Calculated properties

compound, functional, unit cell volume (Z = 16) [Å³]
C-type Gd₂O₃, PBE0, 1261